Calculated properties

1. WMoO6 (Pmm2): SevenNet-l3i5 (machine-learned potential) cell volume 116.6 Å³, number of formula units Z 1